Crystal; Space group; Case; Functional; Remark; Result
epsilon-TaN; P-62m, no. 189; biaxially strained by +1.6% in the (0001) plane; DFT-PBEsol; without LO-TO splitting; highest optical phonon frequency at Γ 666 1/cm
TiGeSi; C2/c; (001) surface, ending in TiGeSi over TiGeSi; DFT-r2SCAN; -; E_vac − EF 3.8 eV
K2PdO2; Immm, no. 71; -; DFT-r2SCAN; -; "11 component of the elastic stiffness tensor in Voigt notation 201 GPa; 12 component of the elastic stiffness tensor in Voigt notation 38.7 GPa; 13 component of the elastic stiffness tensor in Voigt notation 33.0 GPa; 22 component of the elastic stiffness tensor in Voigt notation 124 GPa; 23 component of the elastic stiffness tensor in Voigt notation 26.1 GPa; 33 component of the elastic stiffness tensor in Voigt notation 88.2 GPa"
Sr8IrIn2; C2/m; -; DFT-r2SCAN; -; 46 component of the elastic stiffness tensor in Voigt notation 4.4 GPa
ordered Hf0.5Ti0.5I2.5Br0.5; Cm, no. 8; 1/1 superlattice; rev-vdW-DF2; -; average volume per atom 35 A^3/atom
Sc6As3P2Te; C2/m; -; DFT-r2SCAN; -; "real permittivity ε′ at 633 nm 10; imaginary permittivity ε″ at 633 nm 11"
Cs2KIrBr6; Fm-3m; -; rev-vdW-DF2; -; bulk modulus B0 19 GPa
MnCoPd2; C2/m, no. 12; -; DFT (LDA); -; "DOS near EF (about ±0.2 eV) 1.155 states/eV per atom; ⟨vF⟩ 2.646 10⁵ m/s; spin polarization near EF -15.60 %; highest spin moment of any atom 3.334 μB"